Calculations on YHI2 in R3m with r2SCAN+rVV10 yield an energy above hull of 0.0 meV/atom, a cohesive energy of 3.79 eV/atom, a density of 5.38 g/cm³ and a formation energy with spin-orbit coupling of -1.381 eV/atom.
With r2SCAN+U, we obtain for WCrLaCaO6 in Pc a hole mass (along b) of 1.8 m_e, a hole mass (at 3° from a) of 2.5 m_e and a hole mass (at 3° from the normal to the ab plane) of 20 m_e.
Calculations on FeZn2SbO6 in P21/m with r2SCAN+U yield a formation energy of -1.64 eV/atom.
With r2SCAN, we obtain for InZr3N in Cmcm a reflectance (450 nm) of 45 %, a reflectance (550 nm) of 48 %, a reflectance (633 nm) of 52 % and a reflectance (650 nm) of 52 %.
Calculations on La2(C3H2O6)3·6H2O in R32 with r2SCAN+rVV10 yield a mean on site force constant (La) of 239 N/m, a mean on site force constant (H) of 245 N/m, a mean on site force constant (C) of 819 N/m and a mean on site force constant (O) of 476 N/m.
With r2SCAN, we obtain for the (010) surface of Sr3In5 in Cmcm (ending in 2 Sr over 2 In) a surface energy of 0.53 J/m2.
Calculations on CaO (100) with an Au (111) overlayer with r2SCAN+rVV10 yield a shortest distance across of 3.06 Å and an interface dipole of 1.63 eV.
Calculations on Mn2BiLaO6 in Pmc21 with r2SCAN+U yield an electron mass (along a) of 0.47 m_e, an electron mass (along b) of 3.2 m_e and an electron mass (along c) of 3.2 m_e.